At the HSE06 level, CaMg14FeO16 in Pmmm, No. 47 shows a maximum magnitude of the atomic-sphere moment μ(Fe) of 3.37 Bohr magnetons.
At the HSE06 level, Na4FePtO6 in C2, No. 5 shows a maximum magnitude of the atomic-sphere moment μ(Fe) of 4.03 Bohr magnetons and a maximum magnitude of the atomic-sphere moment μ(Pt) of 0.37 Bohr magnetons.
According to HSE06, Co3Te8 in R-3 has a maximum magnitude of the atomic-sphere moment μ(Co) of 1.02 Bohr magnetons and a maximum magnitude of the atomic-sphere moment μ(Te) of 0.14 Bohr magnetons.
At the HSE06 level, SrCu2AlS4 in I-42m, No. 121 shows a maximum magnitude of the atomic-sphere moment μ(Cu) of 0.22 Bohr magnetons.
At the HSE06 level, NaPdBr4 in P21/c, No. 14 shows a maximum magnitude of the atomic-sphere moment μ(Pd) of 0.53 Bohr magnetons and a maximum magnitude of the atomic-sphere moment μ(Br) of 0.16 Bohr magnetons.
At the HSE06 level, Nb9WO25 in C2, No. 5 shows a maximum magnitude of the atomic-sphere moment μ(Nb) of 0.17 Bohr magnetons.
At the HSE06 level, NiTiWO6 in P-31c, No. 163 shows a maximum magnitude of the atomic-sphere moment μ(Ni) of 1.75 Bohr magnetons.
At the HSE06 level, K2MnBr5 in I4mm shows a maximum magnitude of the atomic-sphere moment μ(Mn) of 3.96 Bohr magnetons.